Computed values

Pd<sub>4</sub>Cu<sub>5</sub>Si (P-1) by DFT-r2SCAN => energy above the convex hull 32 meV atom⁻¹, atomization energy per atom 4.31 eV atom⁻¹, DOS at the Fermi level 0.26 per eV per atom, bare electronic specific heat coefficient γ 6.2 mJ/(mol K²), ρ<sub>calc</sub> 9.92 g/cm^3
Zr<sub>4</sub>CoNi<sub>3</sub> (Pmm2) by DFT-r2SCAN => energy above the convex hull 20 meV atom⁻¹, atomization energy per atom 5.58 eV atom⁻¹, DOS at the Fermi level 0.67 per eV per atom, bare electronic specific heat coefficient γ 12.64 mJ/(mol K²), ρ<sub>calc</sub> 7.57 g/cm^3
Ba<sub>3</sub>In<sub>2</sub>Ga<sub>2</sub>Ge<sub>4</sub> (P-3m1) by DFT-r2SCAN => energy above the convex hull 39 meV atom⁻¹, atomization energy per atom 3.46 eV atom⁻¹, DOS at the Fermi level 0.31 per eV per atom, bare electronic specific heat coefficient γ 8.1 mJ/(mol K²), ρ<sub>calc</sub> 5.73 g/cm^3
V<sub>2</sub>WIr<sub>5</sub> (Pbam) by DFT-r2SCAN => energy above the convex hull 61 meV atom⁻¹, atomization energy per atom 7.06 eV atom⁻¹, DOS at the Fermi level 0.58 per eV per atom, bare electronic specific heat coefficient γ 11.04 mJ/(mol K²), ρ<sub>calc</sub> 18.38 g/cm^3, formation energy with SOC -0.442 eV atom⁻¹
Sc<sub>3</sub>Zn<sub>2</sub>Al<sub>3</sub> (Cmcm) by DFT-r2SCAN => energy above the convex hull 47 meV atom⁻¹, atomization energy per atom 3.66 eV atom⁻¹, DOS at the Fermi level 0.52 per eV per atom, bare electronic specific heat coefficient γ 9.92 mJ/(mol K²), ρ<sub>calc</sub> 3.86 g/cm^3
BaGd<sub>2</sub>NiO<sub>5</sub> (Immm) by PBEsol, quasi-harmonic to first order, at constant pressure, with the electrons' part, if any => C<sub>p</sub> at 300 K (PBEsol) 197.1 J/(mol K)
CdAs2 (I4122), at 3 GPa by DFT-PBEsol => wavenumber of the lowest-lying optical phonon at the Brillouin zone centre (negative if imaginary) 43.98 cm⁻¹, Grüneisen parameter at 300 K 0.367, isobaric heat capacity C<sub>p</sub> at T = 300 K 71.16 J/(mol K), absolute entropy at 298.15 K 118.20 J/(mol K)
Ru<sub>2</sub>Al<sub>3</sub> (I4/mmm) by DFT-r2SCAN => phonon entropy S<sub>ph</sub>(50 K) 4.0 J/(mol K), phonon entropy S<sub>ph</sub>(100 K) 24.0 J/(mol K), phonon entropy S<sub>ph</sub>(200 K) 74.0 J/(mol K), phonon entropy S<sub>ph</sub>(298 K) 114.0 J/(mol K), phonon entropy S<sub>ph</sub>(600 K) 195.0 J/(mol K), phonon entropy S<sub>ph</sub>(1000 K) 257.0 J/(mol K)
Sc<sub>5</sub>Nb<sub>2</sub>O<sub>12</sub> (C2/m), biaxial ε<sub>∥</sub> = -1%, (100) plane by PBEsol+DMFT => electronic specific-heat coefficient γ 2.91 mJ/(mol K²)
amorphous W63Ti19Al18 by DFT-r2SCAN (remark: a learned potential made the glass; some cells are partly ordered) => DOS at the Fermi level 0.69 per eV per atom, band-structure Sommerfeld coefficient γ<sub>band</sub> 1.9 ×10⁻⁴ k_B/K per atom
Mg<sub>2</sub>ZrNi<sub>4</sub>Ge (P4/mmm) by PBEsol+DMFT => electronic specific-heat coefficient γ 12.784 mJ/(mol K²)
Rh<sub>2</sub>In<sub>2</sub>Sn (P-3m1) by PBEsol+DMFT => electronic specific-heat coefficient γ 5.260 mJ/(mol K²)